Computed values

Crystal	Symmetry	System	Functional	Remark	Result
BiGeTe₃	C2/m	-	r²SCAN+rVV10	-	stiffness matrix element C44 13.7 GPa; stiffness matrix element C55 10.1 GPa; stiffness matrix element C66 31.9 GPa; stiffness matrix element C15 3.7 GPa; stiffness matrix element C25 1.6 GPa; stiffness matrix element C35 -4.2 GPa
La-Y-Zn-In compound LaYZn₂In₂	P3̄m1	-	r2SCAN	-	real dielectric function ε1(633 nm) 0.44; Im(ε) at 633 nm 18
CuMg₂(AsO₄)₂	P1̄	-	r2SCAN	-	rms atomic displacement of copper per Cartesian direction at 298 K 0.083 Å; rms atomic displacement of magnesium per Cartesian direction at 298 K 0.085 Å; rms atomic displacement of arsenic per Cartesian direction at 298 K 0.070 Å; rms atomic displacement of oxygen per Cartesian direction at 298 K 0.092 Å
Ca₃CrN₄ (calcium chromium nitride)	Pnma	holes	HSE06 with spin–orbit coupling	-	highest power factor normalised by the relaxation time at room temperature 7.3 ×10¹⁰ W/(m K² s); highest power factor normalised by the relaxation time at 600 K 16 ×10¹⁰ W/(m K² s); highest power factor normalised by the relaxation time at 900 K 22 ×10¹⁰ W/(m K² s)
SiC	Pbca	start: r²SCAN, carriers: holes	G₀W₀@r²SCAN	-	G0W0 hole effective mass along the lightest direction 0.35 m0; maximum directional hole effective mass (G₀W₀) 1.99 m0; assured hole density-of-states effective mass (G0W0) 1.00 m0; p-type Fermi surface complexity factor Nv*K* from G0W0 1.5; assured p-type complexity factor calculated with G0W0 1.5
NaAtBr₂	R3̄m	-	r²SCAN+rVV10	-	At–Br nearest-neighbor distance 2.79 Å; Na–Br nearest-neighbor distance 2.95 Å
PbSnSe₂ (lead tin selenide)	-	2D slab	r2SCAN	doubtful: it includes the strain energy of another functional's geometry	heat of formation -0.38 eV/atom
Ag2Zr(SeO3)2F2	Cmce	N on O's site, site 8f at 0 0.24 0.92	DD-RSH-CAM	-	acceptor ionization energy (−1/0) 2.36 eV; charge-state transition level (−1/0) under the CBM 3.18 eV
amorphous Si87Al13 oxynitride with 22% N	-	-	r²SCAN+rVV10	a learned potential made the glass	mass density (ρ) 2.518 g cm⁻³; tensile modulus 104.314 GPa; mean number of nearest neighbours around a cation 3.991; bond length (mean) 1.670 Å; formation energy per atom -2.474 eV/atom
Mg-Y-Au compound Mg₃YAu₄	P4/mmm	using the Mg₃YPd₄ cell parameters	HSE06	doubtful: the k-mesh, or the interpolation on it, may be too coarse	mean density of states in a window of roughly ±0.2 eV centred on EF 0.291 states/eV per atom
Cs₄Cd₃F₁₀ (cesium cadmium fluoride)	I4/mmm	-	r2SCAN	-	volume 19.2 Å3/atom
MnSnS₃ (manganese tin sulfide)	P2₁/m	antiferromagnetic order between adjacent (010) planes	r²SCAN+rVV10	-	calculated energy band gap 0.00 eV
tetragonal KrF₂(112) covered by monoclinic Al₂O₃(100)	-	-	r²SCAN+rVV10 with HSE06 band edges	-	valence band lineup (Al₂O₃ measured from KrF₂) 2.49 eV; conduction band lineup (Al₂O₃ measured from KrF₂) 4.49 eV
Ti-Re-Ni compound Ti₃ReNi₂	P4/mmm	-	HSE06	without LO-TO splitting	highest optical phonon frequency at Γ 335 cm^-1
Ba₃Cu₂O₆ (barium copper oxide)	I4/mmm	-	r2SCAN	-	d(log moment)/d(log volume) 0.56; modulus of hydrostatic compression 99.6 GPa
Fe-Pt-Au compound FePt₆Au	P4/mmm	-	EAM (force field)	-	volume 14.7 Å3/atom
RbCaBi	P4/nmm	-	r²SCAN shifted to the HSE06 gap with spin–orbit coupling	-	calculated absorption threshold measured from the band-gap energy 0.15 eV; direct absorption onset at α = 10 μm⁻¹ 2.02 eV; direct contribution to the absorption coefficient at 589 nm 12 per μm; limiting efficiency of a 0.5-micrometre-thick solar cell based on the direct absorption spectrum 28.4 %
Rb₂KTl₃F₆ (rubidium potassium thallium fluoride)	C2/m	-	r2SCAN	-	mean Bader effective charge QB of Rb 0.88 e; mean Bader effective charge QB of K 0.88 e; mean Bader effective charge QB of Tl 0.82 e; mean Bader effective charge QB of F -0.85 e
Pd-Pt-Au compound Pd₁₂Pt₃Au	P4/mmm	-	r2SCAN	-	DOS(EF) (with SOC) 1.44 per eV per atom
KYTiO₄ (potassium yttrium titanium oxide)	Pbcm	-	r2SCAN	-	main component Vzz of the EFG tensor at Ti -1.13 ×10²¹ V/m²; EFG asymmetry parameter η at the Ti site 0.19; Ti quadrupolar coupling constant CQ (absolute value) 6.74 MHz; highest Ti NQR frequency 1.44 MHz
Rh₂GeAs	Pmc2₁	-	r2SCAN	-	free-carrier plasma frequency 3.6 eV; rms electron speed at EF 0.69 ×10⁶ m/s; electron–phonon coupling-weighted log-average phonon energy ħω_log 16 meV; coupling-weighted RMS phonon energy 18 meV; electron-phonon coupling constant λ times mean square phonon energy 81 meV²; phonon energy at which the cumulative electron-phonon coupling λ(ω) reaches half its total 14 meV
Cu5HF4	R-3m	-	PET-MAD-S 1.6 (machine-learned potential)	-	heat of formation -0.82 eV/atom
C₂₆H₃₂N₂	P1̄	-	r²SCAN+rVV10	-	C–H nearest-neighbor distance 1.08 Å; first-neighbor distance r(C–C) 1.37 Å; C–N nearest-neighbor distance 1.42 Å
C₄H₁₂N₂S₂Zn	C2/c	-	r²SCAN+rVV10	-	nitrogen phonon band centre 654 cm^-1; hydrogen phonon band centre 1707 cm^-1; zinc phonon band centre 161 cm^-1; carbon phonon band centre 776 cm^-1; sulfur phonon band centre 241 cm^-1
I-42d CuGaSe2(101) on I-42d AgGaS2(101)	-	-	r²SCAN+rVV10 with dielectric-dependent hybrid r²SCAN band edges	not checked against measurements	valence band lineup (CuGaSe₂ measured from AgGaS₂) 1.11 eV; conduction band lineup (CuGaSe₂ measured from AgGaS₂) -0.22 eV
La₄FeCl₅ (lanthanum iron chloride)	C2/m	-	r²SCAN+rVV10	-	mean La Bader volume 24.2 Å3; mean Fe Bader volume 28.8 Å3; mean Cl Bader volume 26.5 Å3
Cs₂TlCdGaSe₄	P2₁2₁2₁	temperature: 300	r2SCAN	-	lattice thermal conductivity along the c axis at room temperature (BTE, r2SCAN) 0.18 W/(m K)
Co₂Al₄O₉ (cobalt aluminum oxide)	P3̄c1	-	r2SCAN	-	heat of formation -2.62 eV/atom
Cu-Pd-Ga compound Cu₂PdGa	P4/mmm	-	r2SCAN	-	spectral width of the hyperbolic regime 0.00 eV; average imaginary part of the interband relative permittivity (800–2500 nm) 27
BiOCl(001) (matlockite type) covered by Sb(0001)	-	-	r²SCAN+rVV10 with HSE06 band edges	-	n-type Schottky barrier height 0.16 eV
KYGeSe4	P21	-	HSE06	-	calculated energy band gap 2.59 eV
YVO₂(SeO₃)₂	Aem2	conduction-band electrons	r²SCAN with spin–orbit coupling	-	thermoelectric power at 900 K and a carrier density of 1e+18 cm⁻³ -763 uV/K; thermoelectric power at 900 K and a carrier density of 1e+19 cm⁻³ -574 uV/K; thermoelectric power at 900 K and a carrier density of 1e+20 cm⁻³ -375 uV/K; thermoelectric power at 900 K and a carrier density of 1e+21 cm⁻³ -169 uV/K